DFT results

According to DFT (r2SCAN), CoFeAlSe4 (space group P4122) has a number of electrons in occupied 3d states per Co atom of 7.7, a barycentre of the filled part of the Co 3d band referenced to the valence band edge Ev of -1.75 eV, a number of electrons in occupied 3d states per Fe atom of 6.4, a barycentre of the filled part of the Fe 3d band referenced to the valence band edge Ev of -3.18 eV, a number of electrons in occupied 3p states per Al atom of 1.8 and a number of electrons in occupied 4p states per Se atom of 4.6.
According to HSE06 with r²SCAN's spin-orbit shift, monolayer PtS2 stacked on monolayer HfSeS has a computed band gap Eg of HfSeS of 1.411 eV and a computed band gap Eg of PtS2 of 2.621 eV.
According to AM05, SnSi4CGe4 (space group I-4m2) has a DOS within ~0.2 eV of EF of 0.161 states/eV per atom.
At the r²SCAN+rVV10 level, RbInBr3 (space group P-3) shows an elastic stiffness C11 of 24.8 GPa, an elastic stiffness C12 of 10.9 GPa, an elastic stiffness C13 of 9.4 GPa, an elastic stiffness C33 of 27.6 GPa, an elastic stiffness C44 of 6.7 GPa and an elastic stiffness C14 of 2.9 GPa.
At the DFT (LDA) level, Au2BrI (space group P-421m) shows an orientationally averaged electronic relative permittivity εr,∞ of 6.973 and a polarization-averaged long-wavelength refractive index of 2.641.
At the hybrid DFT (HSE06) level, Li6SbO5I (space group F-43m) (on the lattice of Li6PO5I) shows a computed min. direct gap of 4.189 eV.
According to DFT (r2SCAN), MnHf2TaN5 (space group Cmcm) has a volumetric mass density of 10.13 g/cm^3, an energy above the convex hull of competing phases of 125 meV atom⁻¹, a cohesive energy per atom of 6.65 eV/atom and a density of states at the Fermi energy of 0.29 per eV per atom.
At the DFT (r2SCAN) level, CaMg6ZnO8 (space group P4/mmm) shows an average Ca Bader charge of 1.48 e, an average Mg Bader charge of 1.75 e, an average Zn Bader charge of 1.30 e and an average O Bader charge of -1.66 e.
According to r²SCAN+rVV10, ZnSiAsP (space group I212121) has a r2SCAN-BTE phonon thermal conductivity at 300 K, maximised over all directions of 21.42 W/m-K.
At the DFT (r2SCAN) level, RuMo2Se4 (space group P-1) shows an elastic stiffness C11 of 131 GPa, an elastic stiffness C12 of 9.6 GPa, an elastic stiffness C13 of 7.2 GPa, an elastic stiffness C22 of 132 GPa, an elastic stiffness C23 of 4.5 GPa and an elastic stiffness C33 of 126 GPa.
According to r²SCAN+rVV10, BaAu2BiSb (space group P21/m) has a formation energy of -0.6 eV/atom.
According to DFT (r2SCAN), PdPt3Ge2 (space group Pmc21) has a number of electrons in occupied 4p states per Ge atom of 2.8 and a normalized first moment of the occupied Ge 4p projected density of states about EF of -5.03 eV.